MoFeIn (space group I4mm) by PBEsol => cell volume (6 atoms) 91.48 Å³